Calculated properties

1. Rb2GeF4 (#63): r²SCAN mean electron mass 1.10 m_e
2. SrGe(PO4)2 (C2/c), at 600 K: r²SCAN lattice thermal conductivity (a) 1.5 W/(m K), lattice thermal conductivity (b) 2.6 W/(m K), lattice thermal conductivity (c) 1.7 W/(m K)
3. Pb2Cd2SSe3 (Cm): MACE-MPA-0 (machine-learned potential) bulk modulus 49 GPa
4. ZnF3 (#167), T = 300 K: r²SCAN frequency below which heat is carried in 100 nm grains (50%) 79 cm-1, frequency below which heat is carried in 100 nm grains (90%) 325 cm-1